Computed values

r²SCAN predicts that HfNb2N (P4/nmm) has a volume of the conventional unit cell (Z = 2) of 120.7 Å³ and a volume per atom of 15.09 Å³.
PBEsol predicts that CaMg2As2O8 (R-3) has a volume of the conventional unit cell (hexagonal axes) of 453.2 Å³ and a number of atoms in the cell of 39.